Calculated properties

| Crystal | Space group | System | Theory | NH3 adsorption energy ΔE_ads in the molecular state from r2SCAN [eV] |
|---|---|---|---|---|
| Mn4FeGe | Cmmm | (0 1 0) surface plane | r²SCAN | -0.68 |